First-principles data

orthorhombic Bi4O4Se3 (Amm2), p-type transport; r2SCAN with spin–orbit coupling (remark: The undoped crystal's own electrons and holes change the coefficient by 10 μV/K or more up to 10¹⁹ per cm³ at 600 K and up to 10¹⁹ at 900 K, and the second set's often at heavier doping and lower temperature too. Those values hang on the gap, and on giving electrons and holes the same relaxation time. r2SCAN usually makes a gap too narrow. HSE06 gives these bands a gap of 0.71 eV); Seebeck coefficient α for a doping density of 1e+18/cm³ at 900 K: 100 uV/K; Seebeck coefficient α for a doping density of 1e+19/cm³ at 900 K: 190 uV/K; Seebeck coefficient α for a doping density of 1e+20/cm³ at 900 K: 211 uV/K; Seebeck coefficient α for a doping density of 1e+21/cm³ at 900 K: 47 uV/K
tetragonal AlClH4Na2O4 (P4/nmm), n-type conduction; r2SCAN with spin–orbit coupling; Seebeck coefficient α for a doping density of 1e+18/cm³ at 900 K: -538 uV/K; Seebeck coefficient α for a doping density of 1e+19/cm³ at 900 K: -341 uV/K; Seebeck coefficient α for a doping density of 1e+20/cm³ at 900 K: -158 uV/K
double perovskite Cl6Cs2ErNa, n-type conduction; HSE06; Seebeck coefficient α for a doping density of 1e+18/cm³ at 900 K: -785 uV/K; Seebeck coefficient α for a doping density of 1e+19/cm³ at 900 K: -586 uV/K; Seebeck coefficient α for a doping density of 1e+20/cm³ at 900 K: -389 uV/K; Seebeck coefficient α for a doping density of 1e+21/cm³ at 900 K: -198 uV/K
trigonal Bi2O2S (P-3m1), p-type transport; r2SCAN with spin–orbit coupling; Seebeck coefficient α for a doping density of 1e+18/cm³ at 900 K: 782 uV/K; Seebeck coefficient α for a doping density of 1e+19/cm³ at 900 K: 586 uV/K; Seebeck coefficient α for a doping density of 1e+20/cm³ at 900 K: 389 uV/K; Seebeck coefficient α for a doping density of 1e+21/cm³ at 900 K: 196 uV/K